Computed values

Cs2Pb2O3 [I213, No. 199] was studied in r²SCAN+rVV10, where its unit cell volume equals 730.0 Å³, its number of formula units Z equals 4 and its volume per atom equals 26.07 Å³. CsAgO2 [C2/c] was studied in HISS+SOC, where its unit cell volume (Z = 4) equals 390.7 Å³. In3AlAs2P2 [Pmm2, No. 25] was studied in r²SCAN+SOC, where its unit cell volume equals 204.5 Å³ and its number of atoms in the cell equals 8. VMo2N3 [P-6m2, No. 187] was studied in MACE-MPA-0 (machine-learned potential), where its unit cell volume (12 atoms) equals 115.8 Å³ and its volume per atom equals 9.650 Å³. Within MACE-MPA-0+D3(BJ) (machine-learned potential), GaBN2 [Pmm2, No. 25] is found to have a unit cell volume of 193.5 Å³ and a number of atoms in the cell of 16. Within PET-OMat-S (machine-learned potential), PtAu5 [Cmmm, No. 65] is found to have a unit cell volume of 209.8 Å³, a number of atoms in the cell of 12 and a volume per atom of 17.48 Å³. Within MACE-MPA-0 (machine-learned potential), Ta3C2N [R32, No. 155] is found to have a unit cell volume (hexagonal axes) of 205.7 Å³ and a number of formula units Z of 3. Within PET-OMat-S (machine-learned potential), TaNb2W3 [Pm, No. 6] is found to have a unit cell volume of 102.8 Å³ and a number of atoms in the cell of 6. Within r²SCAN, Ba4PaRu3O12 [Cm, No. 8] is found to have a unit cell volume of 588.0 Å³, a number of atoms in the cell of 40 and a volume per atom of 14.70 Å³. NaMnGeO4 [Cmcm, No. 63] was studied in PBE+U, where its unit cell volume (28 atoms) equals 335.2 Å³ and its volume per atom equals 11.97 Å³. Within revTPSS, Ti2VN3 [C2/m, No. 12] is found to have a unit cell volume (24 atoms) of 221.8 Å³ and a volume per atom of 9.240 Å³. LiAlSi2N4 [I-4] was studied in PBE+D3(BJ), where its unit cell volume equals 154.8 Å³, its number of formula units Z equals 2 and its volume per atom equals 9.675 Å³. NaZnP [Pnma, No. 62] was studied in optB86b-vdW, where its unit cell volume equals 211.6 Å³ and its number of formula units Z equals 4. Within r²SCAN, CrZr3S6 [R-3, No. 148] is found to have a unit cell volume (hexagonal axes, 30 atoms) of 615.6 Å³. Within r²SCAN, Y3LuNi4Sb4 [P-43m] is found to have a unit cell volume of 250.6 Å³, a number of atoms in the cell of 12 and a volume per atom of 20.89 Å³. NaMgSi [P4/nmm] was studied in GGA-PBE, where its unit cell volume (6 atoms) equals 141.7 Å³ and its volume per atom equals 23.62 Å³.